Simulation summary

At the r2SCAN+U shifted to the HSE06 gap level, Fe2O(PO4) (#15) shows a principal refractive index at 589 nm (7° from a) of 1.42, a refractive index along the b axis at 589 nm of 1.46 and a RI at 589 nm (close to the ab-plane normal) of 2.06.

At the r2SCAN+U shifted to the HSE06 gap level, Bi2ZnMnO6 (#99) shows a real part of the refractive index at 589 nm with the electric field perpendicular to c of 2.77 and a n (E ∥ c, λ = 589 nm) of 2.48.

According to r2SCAN+rVV10 shifted to the HSE06 gap, Rb2SrThS4 (#10) has a principal index of refraction at λ = 589 nm with vibration direction 38° from c of 2.10, a refractive index along the b axis at 589 nm of 2.19 and a principal refractive index at 589 nm (20° from a) of 2.21.

According to r2SCAN+rVV10 shifted to the HSE06 gap, Rb3AcBi2S6 (C2/m) has a refractive index at 589 nm normal to the ab plane of 2.52, a refractive index along the b axis at 589 nm of 2.75 and an index of refraction along a at a wavelength of 589 nm of 2.75.